Simulation summary

crystal & space group & method & result \\
\hline
CoOs(NH3)6(SCN)6 & P-1 & r2SCAN+rVV10 & energy above hull 148 meV/atom; cohesive energy 4.19 eV/atom; density 2.31 g/cm³; formation energy with spin-orbit coupling -0.150 eV/atom \\
BaCo2Sn2O7 & C2/m & r2SCAN+U & energy above hull 49 meV/atom; density 6.73 g/cm³; formation energy with spin-orbit coupling -1.913 eV/atom \\